r2SCAN+rVV10 gives N2O5 [#194] a cell volume (14 atoms) of 201.7 Å³.
MACE-MPA-0 (machine-learned potential) gives Ni3AuSn3 [#8] a volume of the conventional unit cell (Z = 2) of 246.6 Å³.
DFT-LDA gives ordered NaCd0.5Zn1.5Al0.5Ga0.5S4 [#1] a volume of the unit cell (16 atoms) of 337.8 Å³.
MACE-MPA-0 (machine-learned potential) gives MoRe3 [P63/mmc] a cell volume V (Z = 2) of 123.5 Å³.
r2SCAN meta-GGA predicts that SiSb [P63/mmc] has a volume of the conventional unit cell (Z = 4) of 239.1 Å³.
DFT-LDA gives ordered Ba0.5Sr0.5Cl2 [#123] a unit cell volume of 170.2 Å³ and a number of atoms in the cell of 6.
r2SCAN meta-GGA gives La2PdAl6 [#164] a volume of the unit cell (9 atoms) of 186.5 Å³.
vdW-DF2 gives GaAlB2Sb4 [#38] a volume of the unit cell of 412.7 Å³, a number of formula units Z of 2 and a volume per atom of 25.79 Å³.
HSE06+D3 gives Al2SeS2 [#109] a volume of the unit cell (20 atoms) of 461.0 Å³.
SevenNet-l3i5 (machine-learned potential) predicts that Y3AlC [#221] has a volume of the conventional unit cell of 117.1 Å³ and a number of formula units Z of 1.
rigid-ion Morse (force field) predicts that Ruddlesden–Popper Sr3Ti2O7 [I4/mmm] has a unit-cell volume (24 atoms) of 315.0 Å³.
r2SCAN meta-GGA predicts that AgIn15Sn16O56 [R-3m] has a cell volume (hexagonal axes) of 3221 Å³ and a number of formula units Z of 3.
DFT (PBEsol) predicts that InP [#87] has a conventional cell volume (Z = 8) of 339.3 Å³.
DFT (PBEsol) predicts that ScAlNAs [#160] has a volume of the unit cell (hexagonal axes) of 421.5 Å³ and a number of atoms in the cell of 24.
DFT (PBEsol) predicts that CdMg3SeTe3 [Pmm2] has a unit cell volume of 254.5 Å³ and a number of atoms in the cell of 8.
DFT (PBEsol) predicts that Ag2AlGaSSe3 [#1] has a unit cell volume of 185.6 Å³, a number of formula units Z of 1 and a volume per atom of 23.20 Å³.